Simulation summary

HfSiC2 (P63mc) by optB86b-vdW -> unit-cell volume (Z = 2) 105.1 Å³, volume per atom 13.13 Å³
LiNb13O33 (C2/m) by r2SCANh -> conventional cell volume 1311 Å³, number of atoms in the cell 94
AgHgPS2O2 (C2) by HSE06 hybrid DFT -> cell volume (Z = 2) 288.8 Å³
KNaCd2Bi2 (P4mm) by r2SCAN meta-GGA -> unit-cell volume 191.2 Å³, number of formula units Z 1
CaMg2Sb2 (P-3m1) by GGA-PBEsol -> conventional cell volume (5 atoms) 139.3 Å³
LiCuZrS3 (Cmcm) by PET-OMat-S (machine-learned potential) -> unit cell volume (24 atoms) 436.3 Å³
PbSi5Ge6 (C222) by GFN1-xTB (tight binding) -> unit-cell volume (24 atoms) 585.6 Å³
Co4NiCu2 (C2/m) by GGA-PBEsol -> volume of the unit cell 149.3 Å³, number of formula units Z 2, volume per atom 10.67 Å³
In2Ga2BAs5 (Cm) by GGA-PBEsol -> unit cell volume (Z = 2) 451.3 Å³, volume per atom 22.56 Å³
LaAgAuSi2 (I-4m2) by r2SCAN meta-GGA -> volume of the unit cell 196.1 Å³, number of formula units Z 2
In5GaN3As3 (Cm) by MACE-MPA-0 (machine-learned potential) -> conventional cell volume (Z = 2) 505.0 Å³
gold (Au) by PW91 -> volume of the unit cell 73.42 Å³, number of atoms in the cell 4
Ba2CuNiO4 (C2/m) by HSE06 hybrid DFT -> unit cell volume (Z = 2) 255.9 Å³
Ag2ScAlO4 (P2/m) by optB86b-vdW -> volume of the unit cell (Z = 1) 99.45 Å³, volume per atom 12.43 Å³
Ti3Si2 (P4/mbm) by SOGGA -> conventional cell volume (Z = 2) 147.3 Å³, volume per atom 14.73 Å³
Y2Ni2I (P63/mmc) by r2SCAN+rVV10 -> cell volume V (10 atoms) 227.6 Å³
titanium orthosilicate (TiSiO4) (Cmmm) by DFT-LDA -> conventional cell volume 107.1 Å³, number of formula units Z 2
SrSnS3 (Pnma) by GGA-PBEsol -> unit cell volume (Z = 4) 466.9 Å³
Lu3GaO6 (R3) by GGA-PBE -> unit cell volume (hexagonal axes, Z = 3) 379.7 Å³
BaCaIrGa (R3m) by r2SCAN+SOC -> unit cell volume (hexagonal axes, 12 atoms) 393.2 Å³, volume per atom 32.76 Å³
CdCl2-type nickel dichloride by r2SCAN+U -> unit cell volume (hexagonal axes, Z = 3) 190.3 Å³
Zr3VC2N2 (C2/m) by MACE-MPA-0 (machine-learned potential) -> unit-cell volume (16 atoms) 186.0 Å³, volume per atom 11.62 Å³
Ba2ZnCd3Al2Si2 (C2) by PET-OMAD-S (machine-learned potential) -> unit cell volume 459.7 Å³, number of formula units Z 2
RhPdO2 (R-3m) by MACE-MPA-0 (machine-learned potential) -> volume of the conventional unit cell (hexagonal axes, 12 atoms) 151.2 Å³
In2Ga3P2As3 (R3m) by r2SCAN meta-GGA -> volume of the unit cell (hexagonal axes) 718.7 Å³, number of atoms in the cell 30
Lu2TeSIBr (P21/m) by HSE06 hybrid DFT -> unit cell volume (Z = 2) 465.0 Å³, volume per atom 38.75 Å³
rock-salt gallium(III) nitride by PW91 -> cell volume 78.43 Å³, number of formula units Z 4
Zr4S7Se (Pm) by PBE+D3(BJ) -> unit cell volume (12 atoms) 269.9 Å³
Fe3Co2 (I4/mmm) by r2SCAN meta-GGA -> conventional cell volume (10 atoms) 115.1 Å³, volume per atom 11.51 Å³
Cd2Mg2ZnSe5 (R3m) by GGA-PBEsol -> cell volume V (hexagonal axes) 784.7 Å³, number of formula units Z 3, volume per atom 26.16 Å³
SnGePb4 (P3m1) by r2SCAN meta-GGA -> unit cell volume (12 atoms) 450.3 Å³
Ba2Ag4InGe3 (P-4m2) by HSE03 -> cell volume V (Z = 1) 242.5 Å³